First-principles data

- tetragonal ordered BaS$_{0.5}$Te$_{0.5}$ in P4/mmm: PBEsol structural energy difference relative to the R$\bar{3}$m form 59.30 meV per atom